MoAl3 [C2/m], holes by r2SCAN + spin-orbit coupling (remark: The undoped crystal's own electrons and holes change the coefficient by 10 μV/K or more up to 10²⁰ per cm³ at 300 K, up to 10²¹ at 600 K and up to 10²¹ at 900 K, and the second set's often at heavier doping and lower temperature too. Those values, of which some even have their sign reversed, hang on the overlap, and on giving electrons and holes the same relaxation time. HSE06 gives these bands a gap of 0.09 eV) => Seebeck coefficient at room temperature and a carrier concentration of 1e+18 cm⁻³ -16 μV K⁻¹, Seebeck coefficient at room temperature and a carrier concentration of 1e+19 cm⁻³ -2 μV K⁻¹, Seebeck coefficient at room temperature and a carrier concentration of 1e+20 cm⁻³ 80 μV K⁻¹, Seebeck coefficient at room temperature and a carrier concentration of 1e+21 cm⁻³ 42 μV K⁻¹
Ta3MoSeS7 [R3m] by r2SCAN+rVV10 => plasma frequency 2.11 eV, rms band velocity at the Fermi level 2.64 ×10⁵ m/s, ρ_0 × λ 32.5 ×10⁻¹⁶ Ω m², lowest plasma frequency ω_p 0.42 eV, Drude plasma energy (maximum over directions) 2.56 eV, ρλ along the most favorable axis 22.1 ×10⁻¹⁶ Ω m²
Nb2RuPt [P4/mmm] by r²SCAN => mean atomic volume 15.9 Å³ per atom
Ta(110)/ZrO2-terminated BaZrO3(001) interface by r2SCAN+rVV10 (remark: this method failed a lab check: a work of adhesion's change between two substrates) => work of separation W_sep 1.84 J/m2, work of adhesion W_ad (at most 2γ_metal) 1.84 J/m2, Young–Dupré contact angle 111 °
Tm2Ti2O7 [Fd-3m] by r²SCAN => mean atomic volume 11.3 Å³ per atom
BaRhIrO6 [P312], for T = 600 K by r²SCAN => third-order force as a percentage of the second-order force for classical thermal displacements 23, percent 4-phonon contribution to τ⁻¹ of heat-carrying phonons 16, percentage of κ_lat carried by phonon coherences 15
Tl2CuMn2Se6 [C2/m] by r²SCAN => site-resolved magnetic moment (Cu) -0.36 Bohr magnetons, site-resolved magnetic moment (Mn) 3.50 Bohr magnetons
CuAl2-type iron digermanide, (112) face by r²SCAN => work function Φ 4.33 eV